Simulation summary

1. MgSi₁₀C₁₀ (P-3m1, no. 164), temperature: 300: Boltzmann equation in PET-MAD, on a structure that the potential relaxed and DFT didn't mean lattice thermal conductivity at 300 K by the Boltzmann equation in a learned potential 118.59 W/(m K), mean lattice thermal conductivity with one isotope of each element at 300 K by the Boltzmann equation in a learned potential 137.62 W/(m K), mean width of the phonons, as a share of their frequency, at 300 K by the Boltzmann equation in a learned potential 0.24 %, share of the lattice thermal conductivity that is tunnelling between modes at 300 K by the Boltzmann equation in a learned potential 0.95 %, share of the heat-carrying phonons' scattering that is by four-phonon collisions at 300 K by the Boltzmann equation in a learned potential 2.5 %, free path beyond which half of the heat is carried at 300 K by the Boltzmann equation in a learned potential 114.3 nm
2. Sc2TiO5 (Cmc21), temperature: 300: Boltzmann equation in PET-MAD, on a structure that the potential relaxed and DFT didn't mean lattice thermal conductivity at 300 K by the Boltzmann equation in a learned potential 6.70 W/(m K), lattice thermal conductivity in its best direction at 300 K by the Boltzmann equation in a learned potential 7.95 W/(m K), lattice thermal conductivity in its worst direction at 300 K by the Boltzmann equation in a learned potential 6.07 W/(m K), ratio of the best direction's lattice thermal conductivity to the worst's at 300 K by the Boltzmann equation in a learned potential 1.31, mean lattice thermal conductivity with one isotope of each element at 300 K by the Boltzmann equation in a learned potential 6.70 W/(m K), mean width of the phonons, as a share of their frequency, at 300 K by the Boltzmann equation in a learned potential 2.78 %